formula  symmetry  system  theory  remark  result
cubic Bi1 Ir1 Se1  P213  Cl_Se defect  r2SCAN with HSE06 band edges  further charges may be stable  transition level above valence band (+1/0) 1.17 eV; transition level below conduction band (+1/0) 0.01 eV
cubic Cd3 Se4 Zn1  P-43m  Cd_i defect  r2SCAN+rVV10 with HSE06 band edges  further charges may be stable  transition level above valence band (+2/0) 1.60 eV; transition level below conduction band (+2/0) 0.10 eV
orthorhombic Al1 Ga1 Se5 Sr2  Cmc21  Ga_Al defect  HSE06 hybrid DFT  -  transition level above valence band (+1/0) 0.08 eV; transition level below conduction band (+1/0) 2.19 eV; transition level above valence band (0/-1) 2.01 eV; transition level below conduction band (0/-1) 0.26 eV
cubic O8 Sn1 Te3  Ia-3  O_i defect  r2SCAN with HSE06 band edges  -  transition level above valence band (+2/+1) 0.93 eV; transition level below conduction band (+2/+1) 3.72 eV; transition level above valence band (+1/0) 1.22 eV; transition level below conduction band (+1/0) 3.43 eV; transition level above valence band (0/-2) 2.44 eV; transition level below conduction band (0/-2) 2.21 eV
orthorhombic diindium triselenide  Imm2  In_i defect  DD-RSH-CAM  -  transition level above valence band (+3/+1) 1.19 eV; transition level below conduction band (+3/+1) 0.26 eV
LiBeP  P4/nmm  Al on Be's site  HSE06 hybrid DFT  -  transition level above valence band (+1/0) 1.75 eV; transition level below conduction band (+1/0) 0.02 eV
4H-silicon carbide  P63mc  Si_C–Ga_Si complex  HSE06 hybrid DFT  Ga_Si–Si_C(+5) can rearrange into a lower defect; Ga_Si–Si_C(+5) may not be converged; Ga_Si–Si_C(+1) can rearrange into a lower defect; Ga_Si–Si_C can rearrange into a lower defect  transition level above valence band (+5/+1) 0.03 eV; transition level below conduction band (+5/+1) 3.11 eV
tetragonal Ag1 In1 S4 Zn2  I-42m  Sr_Ag defect  HSE06 hybrid DFT  -  transition level above valence band (+1/0) 2.15 eV; transition level below conduction band (+1/0) 0.03 eV
Sr2MgGe2O7  P-421m  F on O's site, site 4e at 0.36 0.86 0.73  HSE06 hybrid DFT  -  transition level above valence band (+1/-1) 4.05 eV; transition level below conduction band (+1/-1) 1.44 eV
tetragonal N2 Sr2 Zn1  I4/mmm  V_N defect  r2SCAN with HSE06 band edges  further charges may be stable  transition level above valence band (+1/0) 1.65 eV; transition level below conduction band (+1/0) 0.02 eV
orthorhombic Nb2 P1 S10  P21212  Br_S defect, site 4c at 0.19 0.72 0.07  DD-RSH-CAM  further charges may be stable  transition level above valence band (+1/-1) 1.11 eV; transition level below conduction band (+1/-1) 1.90 eV
tetragonal Be1 Cu2 Si1 Te4  I-42m  N_Te defect  HSE06 hybrid DFT  -  transition level above valence band (0/-1) 0.04 eV; transition level below conduction band (0/-1) 0.78 eV
orthorhombic copper zinc silicon sulfide  Pmn21  V_S defect, site 4b at 0.24 0.83 0.87  r2SCAN with HSE06 band edges  further charges may be stable  transition level above valence band (+2/0) 0.42 eV; transition level below conduction band (+2/0) 2.25 eV; transition level above valence band (0/-1) 1.54 eV; transition level below conduction band (0/-1) 1.12 eV; transition level above valence band (-1/-2) 2.04 eV; transition level below conduction band (-1/-2) 0.63 eV
monoclinic Ca4 Ge1 N4  P21/c  Ni_Ge defect  r2SCAN with HSE06 band edges  -  transition level above valence band (0/-1) 1.61 eV; transition level below conduction band (0/-1) 0.85 eV
inverse spinel Zn2SnO4  Imma  Cl on O's site, site 8h at 0 0.02 0.23  r2SCAN with HSE06 band edges  -  transition level above valence band (+1/0) 2.79 eV; transition level below conduction band (+1/0) 0.03 eV
β-gallium(III) oxide  C2/m  Ge_Ga–Ge_Ga complex  PBE0  at or just beyond a band edge in HSE06  transition level above valence band (+2/0) 4.65 eV; transition level below conduction band (+2/0) 0.25 eV